We ran PBE+D3 on spherocobaltite (CoCO3) (remark: D3 may have made this false; in its own antiferromagnetic order) and found that its magnetic moment is 0.00 μB per formula unit.
We ran r2SCAN+rVV10 on BaRu2Sb2 (space group I4/mmm) and found that its total magnetic moment per formula unit is 0.00 μB.
We ran r2SCAN on Mn2BeC (space group R-3m) and found that its magnetic moment is 4.7 μB/formula unit.
We ran optB86b-vdW on BiO(NO3) (space group P21/m) and found that its net magnetic moment is 0.00 μB per formula unit.
We ran WC on Co3CuAg4 (space group P4/mmm) (remark: another spin order may be lower) and found that its total magnetization per formula unit is 5.20 Bohr magnetons.
When Hf7Pd35Te12 (space group Cmmm) is calculated with r2SCAN, the net magnetic moment is 0.00 μB/formula unit.
We ran r2SCAN+rVV10 on δ-GaSe and found that its total magnetic moment is 0.00 μB/formula unit.
When Cs4Pu3O12 (space group C2/m) is calculated with r2SCAN, the total spin moment per formula unit is 0.00 μB.
We ran r2SCAN on Li2FeSi5O12 (space group C2) (remark: the magnetic order is undecided) and found that its magnetic moment is 4.0 μB per formula unit.
We ran PBE on Ni3Pb2Si3P6 (space group I-43m) (remark: another spin order may be lower) and found that its total spin moment is 0.87 μB per formula unit.
When MnFeNi2 (space group I4/mmm) is calculated with WC (remark: another spin order may be lower), the total spin moment per formula unit is 7.19 μB.
We ran vdW-DF-cx on MoTlOF2 (space group P4/mmm) (remark: doubtful) and found that its total magnetic moment is 0.00 μB per formula unit.
We ran r2SCAN on TiNbO4 (space group P2_1) and found that its net moment per formula unit is 1.00 μB.
We ran r2SCAN on MnGa2S4 (space group I-42m) and found that its net magnetic moment is 0.00 μB/formula unit.
We ran HSEsol on KSiH3 (space group Pnma) and found that its magnetic moment is 0.00 μB per formula unit.
When CaMn5I12 (space group C2/m) is calculated with r2SCAN+U+rVV10 (remark: the magnetic order is undecided), the magnetic moment is 5.00 μB/formula unit.
We ran AM05+U on rhombohedral LaFeO3 (space group R-3c) (remark: other calculations of this phase find no net moment) and found that its total magnetization per formula unit is 5.0 Bohr magnetons.
When FeAm2SbO7 (space group Imma) is calculated with r2SCAN+U, the magnetic moment per formula unit is 12.00 μB.
We ran r2SCAN+U on LiNiSiO4 (space group Pnma) (remark: the magnetic order is undecided) and found that its total spin moment is 1.00 μB/formula unit.
We ran r2SCAN+rVV10 on RaMo3S3 (space group P63/m) and found that its total magnetic moment is 0.00 μB per formula unit.
When Fe2Co (space group Fmmm) is calculated with PW91 (remark: another spin order may be lower), the net moment per formula unit is 6.81 μB.
We ran PBEsol on HfZr2VN4 (space group I4/mmm) (remark: not the ground state) and found that its total magnetic moment is 1.51 μB/formula unit.
We ran r2SCAN on Ra3Pa2O7 (space group I4/mmm) and found that its total magnetic moment is 0.00 μB per formula unit.
When MnBr2 (space group P4/nbm) is calculated with optB88-vdW, the total magnetic moment is 0.00 μB/formula unit.